Calculated properties

Zr2N2Po in P63/mmc, #194 by HSE06 hybrid DFT → calculated density 8.11 g/cm³, energy above the lowest-energy combination of other phases 66 meV atom⁻¹